DFT results

| Compound | Space group | Method | Calculated band gap including spin-orbit coupling [eV] |
|---|---|---|---|
| Mg2NiPt | I4/mmm | r²SCAN | 0.00 |